Crystal; Symmetry; System; Method; Maximum directional lattice thermal conductivity at room temperature from the Boltzmann transport equation with r2SCAN [W/(m K)]; Average lattice thermal conductivity κL at room temperature without isotope scattering (Boltzmann transport equation, r2SCAN) [W/(m K)]; Four-phonon contribution to the total scattering rate of heat-carrying phonons at room temperature (BTE, r2SCAN) [%]; MFP below which phonons contribute 50% of κ_lat at room temperature (r²SCAN, BTE) [nm]
SrMg₂Al₂N₄; P4/m; temperature: 300; r2SCAN; 15.51; 9.44; 8; 12.3